Simulation summary

At the r²SCAN+U level, CrF5MgS in P-1, no. 2 shows an average QTAIM atomic volume of Mg of 4.7 Å^3, an average QTAIM atomic volume of Cr of 7.9 Å^3, an average QTAIM atomic volume of S of 22.8 Å^3 and an average QTAIM atomic volume of F of 14.4 Å^3.

According to DFT (r2SCAN), AsGdOZn in P4/nmm, no. 129 has an average QTAIM atomic volume of Gd of 15.9 Å^3, an average QTAIM atomic volume of Zn of 13.8 Å^3, an average QTAIM atomic volume of As of 27.8 Å^3 and an average QTAIM atomic volume of O of 12.7 Å^3.

At the DFT (r2SCAN) level, Al2MgO4 in Imma, no. 74 shows an average QTAIM atomic volume of Mg of 4.2 Å^3, an average QTAIM atomic volume of Al of 3.5 Å^3 and an average QTAIM atomic volume of O of 13.5 Å^3.

At the r²SCAN+rVV10 level, Cs2HgSe4Zn2 in C2/m, no. 12 shows an average QTAIM atomic volume of Cs of 36.7 Å^3, an average QTAIM atomic volume of Hg of 23.7 Å^3, an average QTAIM atomic volume of Zn of 14.4 Å^3 and an average QTAIM atomic volume of Se of 33.8 Å^3.

At the DFT (r2SCAN) level, CN2O3Sc6 in C2/m, no. 12 shows an average QTAIM atomic volume of Sc of 9.1 Å^3, an average QTAIM atomic volume of C of 15.5 Å^3, an average QTAIM atomic volume of O of 13.0 Å^3 and an average QTAIM atomic volume of N of 13.9 Å^3.

At the DFT (r2SCAN) level, Y3Rh2PtIn3 in P-62m shows an average QTAIM atomic volume of Y of 15.7 Å^3, an average QTAIM atomic volume of Rh of 27.1 Å^3, an average QTAIM atomic volume of Pt of 25.5 Å^3 and an average QTAIM atomic volume of In of 21.9 Å^3.

According to DFT (r2SCAN), C3Sc2V4Zn3 in C2/c, no. 15 has an average QTAIM atomic volume of Sc of 10.7 Å^3, an average QTAIM atomic volume of V of 10.1 Å^3, an average QTAIM atomic volume of Zn of 18.9 Å^3 and an average QTAIM atomic volume of C of 12.1 Å^3.

According to DFT (r2SCAN), AlAuHf4N2 in P-6m2, no. 187 has an average QTAIM atomic volume of Hf of 13.8 Å^3, an average QTAIM atomic volume of Au of 24.9 Å^3, an average QTAIM atomic volume of Al of 22.2 Å^3 and an average QTAIM atomic volume of N of 11.9 Å^3.

At the r²SCAN+rVV10 level, C12H12AlCl2N in P2_1, no. 4 shows an average QTAIM atomic volume of N of 9.7 Å^3, an average QTAIM atomic volume of H of 6.6 Å^3, an average QTAIM atomic volume of Al of 4.8 Å^3, an average QTAIM atomic volume of C of 11.2 Å^3 and an average QTAIM atomic volume of Cl of 36.6 Å^3.

According to DFT (r2SCAN), Al3Fe6Mn in P2_1/m, no. 11 has an average QTAIM atomic volume of Mn of 13.2 Å^3, an average QTAIM atomic volume of Fe of 14.1 Å^3 and an average QTAIM atomic volume of Al of 9.2 Å^3.

At the DFT (r2SCAN) level, Zr2CO in R-3m shows an average QTAIM atomic volume of Zr of 12.2 Å^3, an average QTAIM atomic volume of C of 13.8 Å^3 and an average QTAIM atomic volume of O of 12.5 Å^3.

At the DFT (r2SCAN) level, CdCu2S8Sn3 in R-3m, no. 166 shows an average QTAIM atomic volume of Cu of 15.3 Å^3, an average QTAIM atomic volume of Cd of 16.9 Å^3, an average QTAIM atomic volume of Sn of 14.8 Å^3 and an average QTAIM atomic volume of S of 26.9 Å^3.

According to DFT (r2SCAN), CuAsP in P21/c has an average QTAIM atomic volume of Cu of 14.4 Å^3, an average QTAIM atomic volume of As of 20.7 Å^3 and an average QTAIM atomic volume of P of 18.2 Å^3.

According to DFT (r2SCAN), Al2IrY in Cmcm, no. 63 has an average QTAIM atomic volume of Y of 15.8 Å^3, an average QTAIM atomic volume of Ir of 37.2 Å^3 and an average QTAIM atomic volume of Al of 11.6 Å^3.

According to DFT (r2SCAN), Sr2Ru2Ga3 in C2/m has an average QTAIM atomic volume of Sr of 20.1 Å^3, an average QTAIM atomic volume of Ru of 24.7 Å^3 and an average QTAIM atomic volume of Ga of 20.3 Å^3.

At the r²SCAN+rVV10 level, CsILi2Te in I4mm, no. 107 shows an average QTAIM atomic volume of Cs of 40.6 Å^3, an average QTAIM atomic volume of Li of 4.1 Å^3, an average QTAIM atomic volume of Te of 59.5 Å^3 and an average QTAIM atomic volume of I of 56.8 Å^3.

According to DFT (r2SCAN), RbYbF3 in Pm-3m has an average QTAIM atomic volume of Rb of 27.5 Å^3, an average QTAIM atomic volume of Yb of 14.6 Å^3 and an average QTAIM atomic volume of F of 17.2 Å^3.

At the DFT (r2SCAN) level, La2Pd2Zn in P4/mbm, no. 127 shows an average QTAIM atomic volume of La of 22.6 Å^3, an average QTAIM atomic volume of Pd of 24.6 Å^3 and an average QTAIM atomic volume of Zn of 24.2 Å^3.

According to r²SCAN+U, Sr3LaV4O12 in I4/m has an average QTAIM atomic volume of Sr of 15.2 Å^3, an average QTAIM atomic volume of La of 17.1 Å^3, an average QTAIM atomic volume of V of 6.8 Å^3 and an average QTAIM atomic volume of O of 11.8 Å^3.

According to DFT (r2SCAN), ScTiCuZn in F-43m has an average QTAIM atomic volume of Sc of 11.2 Å^3, an average QTAIM atomic volume of Ti of 13.1 Å^3, an average QTAIM atomic volume of Cu of 20.3 Å^3 and an average QTAIM atomic volume of Zn of 20.6 Å^3.

At the DFT (r2SCAN) level, AlNiTa2 in P4mm, no. 99 shows an average QTAIM atomic volume of Ta of 17.5 Å^3, an average QTAIM atomic volume of Ni of 16.4 Å^3 and an average QTAIM atomic volume of Al of 8.9 Å^3.

At the DFT (r2SCAN) level, Au4Mg5Pd in P4/mmm, no. 123 shows an average QTAIM atomic volume of Mg of 5.6 Å^3, an average QTAIM atomic volume of Pd of 26.8 Å^3 and an average QTAIM atomic volume of Au of 29.1 Å^3.

According to DFT (r2SCAN), AgCl6ScZn in P-31c, no. 163 has an average QTAIM atomic volume of Ag of 20.0 Å^3, an average QTAIM atomic volume of Zn of 10.3 Å^3, an average QTAIM atomic volume of Sc of 9.6 Å^3 and an average QTAIM atomic volume of Cl of 28.1 Å^3.

At the DFT (r2SCAN) level, Ba5NaPd2 in Immm, no. 71 shows an average QTAIM atomic volume of Na of 46.7 Å^3, an average QTAIM atomic volume of Ba of 43.8 Å^3 and an average QTAIM atomic volume of Pd of 46.4 Å^3.

According to r²SCAN+rVV10, CuLaSe3Sr in Cmcm, no. 63 has an average QTAIM atomic volume of Sr of 19.8 Å^3, an average QTAIM atomic volume of La of 21.2 Å^3, an average QTAIM atomic volume of Cu of 15.2 Å^3 and an average QTAIM atomic volume of Se of 33.4 Å^3.

At the DFT (r2SCAN) level, KCl2F8 in I422 shows an average QTAIM atomic volume of K of 19.9 Å^3, an average QTAIM atomic volume of Cl of 13.2 Å^3 and an average QTAIM atomic volume of F of 16.1 Å^3.

According to DFT (r2SCAN), Si6Sr5 in Cmmm, no. 65 has an average QTAIM atomic volume of Sr of 21.0 Å^3 and an average QTAIM atomic volume of Si of 30.7 Å^3.

According to r²SCAN+rVV10, C9H7AgBF4N7 in P21/m has an average QTAIM atomic volume of Ag of 20.9 Å^3, an average QTAIM atomic volume of B of 1.0 Å^3, an average QTAIM atomic volume of C of 8.8 Å^3, an average QTAIM atomic volume of N of 12.8 Å^3, an average QTAIM atomic volume of H of 5.7 Å^3 and an average QTAIM atomic volume of F of 16.1 Å^3.

According to DFT (r2SCAN), As2ScZr in P4/mmm, no. 123 has an average QTAIM atomic volume of Sc of 11.0 Å^3, an average QTAIM atomic volume of Zr of 14.4 Å^3 and an average QTAIM atomic volume of As of 28.0 Å^3.

At the DFT (r2SCAN) level, LaPt4Rh in Cmmm, no. 65 shows an average QTAIM atomic volume of La of 19.9 Å^3, an average QTAIM atomic volume of Rh of 16.5 Å^3 and an average QTAIM atomic volume of Pt of 18.5 Å^3.

According to DFT (r2SCAN), TaVPd4 in C2/m has an average QTAIM atomic volume of Ta of 13.3 Å^3, an average QTAIM atomic volume of V of 10.4 Å^3 and an average QTAIM atomic volume of Pd of 16.7 Å^3.

According to DFT (r2SCAN), AgNi2Sc in P4/mmm, no. 123 has an average QTAIM atomic volume of Sc of 9.9 Å^3, an average QTAIM atomic volume of Ni of 14.5 Å^3 and an average QTAIM atomic volume of Ag of 17.5 Å^3.